DFT results

ordered Ni3Ge0.75Si0.25 (space group P4/mmm, #123) by r2SCAN => ΔHf -0.3 eV/atom
SnCsI3 (space group Pnma, #62) by vdW-DF3-opt2 (remark: it relaxed far from the starting structure) => ΔHf -1.0 eV/atom
Al2TeO6 (space group P42/mnm) by r2SCAN => ΔHf -2.4 eV/atom
Ga2PdRhSc4 (space group R-3m, #166) by r2SCAN => ΔHf -0.8 eV/atom
Ru2MoHf3 (space group P4/mmm, #123) by r²SCAN+SOC (remark: doubtful: it includes the strain energy of another functional's geometry) => ΔHf -0.6 eV/atom
Zn4Pt3RhLa2 (space group P-4m2, #115) by r2SCAN => ΔHf -0.8 eV/atom
CdPt (space group P4/nmm, #129) by HSE06 (remark: doubtful: it includes the strain energy of another functional's geometry) => ΔHf -0.2 eV/atom
AlPt2O6 (space group P4_2/mnm, #136) by r2SCAN => ΔHf -1.4 eV/atom